Calculations on K₃Bi₃USe₈ (space group R3̄m) with r²SCAN+rVV10 yield an electric field gradient V_zz at K of -1.25 ×10²¹ V/m², a quadrupole asymmetry parameter for potassium of 0.23, an absolute value of the nuclear quadrupole coupling constant of potassium of 1.83 MHz, a highest ν_NQR(K) of 0.922 MHz, an electric field gradient V_zz at Bi of 7.36 ×10²¹ V/m² and a quadrupole asymmetry parameter for bismuth of 0.72.
Calculations on TiTa₂B₄ (space group Immm) with r²SCAN yield an electric field gradient V_zz at Ti of 1.81 ×10²¹ V/m², a quadrupole asymmetry parameter for titanium of 0.81, an absolute value of the nuclear quadrupole coupling constant of titanium of 10.8 MHz, a highest ν_NQR(Ti) of 2.16 MHz, an electric field gradient V_zz at Ta of -7.11 ×10²¹ V/m² and a quadrupole asymmetry parameter for tantalum of 0.79.
With r²SCAN+rVV10, we obtain for tin monoxide (space group Pca2₁) an electric field gradient V_zz at Sn of -26.4 ×10²¹ V/m², a quadrupole asymmetry parameter for tin of 0.24, an electric field gradient V_zz at O of -7.20 ×10²¹ V/m², a quadrupole asymmetry parameter for oxygen of 0.22, an absolute value of the nuclear quadrupole coupling constant of oxygen of 4.46 MHz and a highest ν_NQR(O) of 1.33 MHz.
With r²SCAN, we obtain for Hf₂CoNi (space group P4/mmm) an electric field gradient V_zz at Hf of 1.23 ×10²¹ V/m², a quadrupole asymmetry parameter for hafnium of 0.22, an absolute value of the nuclear quadrupole coupling constant of hafnium of 100 MHz, a highest ν_NQR(Hf) of 21.4 MHz, an electric field gradient V_zz at Co of -1.03 ×10²¹ V/m² and a quadrupole asymmetry parameter for cobalt of 0.21.
Calculations on La₂NiIr₄Sn₃ (space group P4̄m2) with r²SCAN yield an electric field gradient V_zz at La of 3.69 ×10²¹ V/m², a quadrupole asymmetry parameter for lanthanum of 0.06, an absolute value of the nuclear quadrupole coupling constant of lanthanum of 18.4 MHz, a highest ν_NQR(La) of 3.94 MHz, an electric field gradient V_zz at Ni of -0.36 ×10²¹ V/m² and a quadrupole asymmetry parameter for nickel of 0.00.
With r²SCAN, we obtain for EuOsRhSi2 (space group I-4m2) an electric field gradient V_zz at Eu of -14.8 ×10²¹ V/m², a quadrupole asymmetry parameter for europium of 0.00, an absolute value of the nuclear quadrupole coupling constant of europium of 323 MHz, a highest ν_NQR(Eu) of 96.9 MHz, an electric field gradient V_zz at Rh of 4.85 ×10²¹ V/m² and a quadrupole asymmetry parameter for rhodium of 0.00.
With r²SCAN, we obtain for La₂NCl₂F (space group Ibam) an electric field gradient V_zz at F of -0.97 ×10²¹ V/m² and a quadrupole asymmetry parameter for fluorine of 0.38.
Calculations on CrGeOS (space group Cm) with r²SCAN yield an electric field gradient V_zz at Cr of -2.10 ×10²¹ V/m², a quadrupole asymmetry parameter for chromium of 0.40, an absolute value of the nuclear quadrupole coupling constant of chromium of 7.62 MHz, a highest ν_NQR(Cr) of 3.91 MHz, an electric field gradient V_zz at Ge of -16.2 ×10²¹ V/m² and a quadrupole asymmetry parameter for germanium of 0.59.
Calculations on Na₂Mg₅(PO₄)₄ (space group P1̄) with r²SCAN yield an electric field gradient V_zz at Na of -0.71 ×10²¹ V/m², a quadrupole asymmetry parameter for sodium of 0.84, an absolute value of the nuclear quadrupole coupling constant of sodium of 1.78 MHz and a highest ν_NQR(Na) of 0.989 MHz.
Calculations on La₁₂Co₂Ir₅ (space group C2/m) with r²SCAN yield an electric field gradient V_zz at Co of -6.61 ×10²¹ V/m², a quadrupole asymmetry parameter for cobalt of 0.38, an absolute value of the nuclear quadrupole coupling constant of cobalt of 67.2 MHz and a highest ν_NQR(Co) of 14.2 MHz.
With r²SCAN, we obtain for SrAg₂InS₄ (space group I4̄2m) an electric field gradient V_zz at Ag of 12.5 ×10²¹ V/m², a quadrupole asymmetry parameter for silver of 0.00, an electric field gradient V_zz at Sr of -3.31 ×10²¹ V/m², a quadrupole asymmetry parameter for strontium of 0.00, an absolute value of the nuclear quadrupole coupling constant of strontium of 24.4 MHz and a highest ν_NQR(Sr) of 4.07 MHz.
With r²SCAN, we obtain for Fe7Co (space group C2/m) an electric field gradient V_zz at Co of -0.28 ×10²¹ V/m², a quadrupole asymmetry parameter for cobalt of 0.15, an absolute value of the nuclear quadrupole coupling constant of cobalt of 2.80 MHz and a highest ν_NQR(Co) of 0.599 MHz.
With r²SCAN, we obtain for CaY2Pt (space group Cmcm) an electric field gradient V_zz at Ca of 2.16 ×10²¹ V/m², a quadrupole asymmetry parameter for calcium of 0.34, an absolute value of the nuclear quadrupole coupling constant of calcium of 2.13 MHz, a highest ν_NQR(Ca) of 0.451 MHz, an electric field gradient V_zz at Y of -2.69 ×10²¹ V/m² and a quadrupole asymmetry parameter for yttrium of 0.62.
With r²SCAN, we obtain for ErMo₂SbO₉ (space group C2/c) an electric field gradient V_zz at Sb of -39.8 ×10²¹ V/m², a quadrupole asymmetry parameter for antimony of 0.06, an absolute value of the nuclear quadrupole coupling constant of antimony of 523 MHz and a highest ν_NQR(Sb) of 157 MHz.
With r²SCAN, we obtain for Tl2BaMo2O8 (space group R-3m) an electric field gradient V_zz at Mo of 2.65 ×10²¹ V/m², a quadrupole asymmetry parameter for molybdenum of 0.00, an absolute value of the nuclear quadrupole coupling constant of molybdenum of 1.41 MHz and a highest ν_NQR(Mo) of 0.423 MHz.
Calculations on Zr₄Ge₂CN (space group P3̄m1) with r²SCAN yield an electric field gradient V_zz at N of -0.15 ×10²¹ V/m², a quadrupole asymmetry parameter for nitrogen of 0.00, an absolute value of the nuclear quadrupole coupling constant of nitrogen of 0.074 MHz and a highest ν_NQR(N) of 0.056 MHz.
Calculations on C₇H₇Cl₅Ru (space group P1̄) with r²SCAN+rVV10 yield an electric field gradient V_zz at Ru of 8.62 ×10²¹ V/m², a quadrupole asymmetry parameter for ruthenium of 0.98, an absolute value of the nuclear quadrupole coupling constant of ruthenium of 95.9 MHz and a highest ν_NQR(Ru) of 25.5 MHz.
With r²SCAN, we obtain for Zr₂TiNiPd₃As₄ (space group Pm) an electric field gradient V_zz at Ti of -1.23 ×10²¹ V/m², a quadrupole asymmetry parameter for titanium of 0.56, an absolute value of the nuclear quadrupole coupling constant of titanium of 7.37 MHz, a highest ν_NQR(Ti) of 1.53 MHz, an electric field gradient V_zz at Ni of 1.21 ×10²¹ V/m² and a quadrupole asymmetry parameter for nickel of 0.05.
With r²SCAN, we obtain for sodium orthonitrate (space group Pbca) an electric field gradient V_zz at N of -0.181 ×10²¹ V/m², a quadrupole asymmetry parameter for nitrogen of 0.33, an absolute value of the nuclear quadrupole coupling constant of nitrogen of 0.089 MHz and a highest ν_NQR(N) of 0.074 MHz.
Calculations on C₁₁H₁₃BrO₃ (space group C2) with r²SCAN+rVV10 yield an electric field gradient V_zz at Br of 72.8 ×10²¹ V/m², a quadrupole asymmetry parameter for bromine of 0.09, an absolute value of the nuclear quadrupole coupling constant of bromine of 543 MHz and a highest ν_NQR(Br) of 272 MHz.
Calculations on RbPa₃S₆ (space group P2₁/m) with r²SCAN+rVV10 yield an electric field gradient V_zz at Rb of 1.77 ×10²¹ V/m², a quadrupole asymmetry parameter for rubidium of 0.68, an absolute value of the nuclear quadrupole coupling constant of rubidium of 5.70 MHz and a highest ν_NQR(Rb) of 3.07 MHz.
Calculations on C₁₂H₁₄N₂O₂S₄ (space group P2₁/c) with r²SCAN+rVV10 yield an electric field gradient V_zz at O of -14.4 ×10²¹ V/m², a quadrupole asymmetry parameter for oxygen of 0.09, an absolute value of the nuclear quadrupole coupling constant of oxygen of 8.89 MHz, a highest ν_NQR(O) of 2.66 MHz, an electric field gradient V_zz at N of -6.21 ×10²¹ V/m² and a quadrupole asymmetry parameter for nitrogen of 0.15.
Calculations on copper pyroarsenate (space group C2/m) with r²SCAN+U yield an electric field gradient V_zz at Cu of -18.4 ×10²¹ V/m², a quadrupole asymmetry parameter for copper of 0.01, an absolute value of the nuclear quadrupole coupling constant of copper of 98.0 MHz, a highest ν_NQR(Cu) of 49.0 MHz, an electric field gradient V_zz at As of 14.7 ×10²¹ V/m² and a quadrupole asymmetry parameter for arsenic of 0.29.
Calculations on K2NaNpO5 (space group Immm) with r²SCAN yield an electric field gradient V_zz at K of -3.44 ×10²¹ V/m², a quadrupole asymmetry parameter for potassium of 0.14, an absolute value of the nuclear quadrupole coupling constant of potassium of 5.02 MHz, a highest ν_NQR(K) of 2.52 MHz, an electric field gradient V_zz at Na of 0.81 ×10²¹ V/m² and a quadrupole asymmetry parameter for sodium of 0.18.